{"compound": "KHgTlTe", "space_group": "F-43m", "system": "Bi substitutional on Te, 1 out of 8", "method": "MACE-MPA-0 (machine-learned potential)", "substitution energy E_sub [eV]": 1.3}
{"compound": "CaMg2Cu9", "space_group": "P63/mmc", "method": "r2SCAN meta-GGA", "net spin moment [μB/atom]": 0.0}
{"compound": "Ba2PdZn3Ge4", "space_group": "P-4m2", "method": "r2SCAN meta-GGA", "orbital-resolved DOS at EF for Ba 5d (eV⁻¹ per Ba atom)": 0.38, "orbital-resolved DOS at EF for Pd 4d (eV⁻¹ per Pd atom)": 0.39, "orbital-resolved DOS at EF for Zn 3d (eV⁻¹ per Zn atom)": 0.014, "orbital-resolved DOS at EF for Ge 4s (eV⁻¹ per Ge atom)": 0.040, "orbital-resolved DOS at EF for Ge 4p (eV⁻¹ per Ge atom)": 0.48}
{"compound": "PtTi3N2", "space_group": "P63/mmc", "method": "r2SCAN meta-GGA", "nitrogen electric field gradient (Vzz) [×10²¹ V/m²]": 0.10, "asymmetry parameter of the electric field gradient at N": 0.00, "magnitude of the N quadrupole coupling constant [MHz]": 0.050, "N NQR frequency ν_NQR (highest line) [MHz]": 0.037}
{"compound": "ScIrSn2", "space_group": "Cmcm", "method": "r2SCAN meta-GGA", "theoretical energy gap [eV]": 0.0}
{"compound": "MoB(112)/AgMg(110) interface", "method": "r2SCAN+rVV10", "work of separation [J/m2]": 2.50, "work of adhesion (capped at twice the metal surface energy) [J/m2]": 2.18, "equilibrium contact angle [°]": 0, "vertical distance across the interface [Å]": 1.96}
{"compound": "In2HfO5", "space_group": "Pnma", "method": "HSE06 hybrid DFT", "theoretical smallest direct band-gap energy Eg,dir [eV]": 3.17, "theoretical band gap including spin-orbit coupling [eV]": 3.12}
{"compound": "C2H5LiS", "space_group": "P21/c", "method": "r2SCAN+rVV10", "elastic tensor component C44 [GPa]": 6.1, "elastic tensor component C55 [GPa]": 3.9, "elastic tensor component C66 [GPa]": 6.4, "elastic tensor component C15 [GPa]": -0.6, "elastic tensor component C25 [GPa]": -2.0, "elastic tensor component C35 [GPa]": -3.5}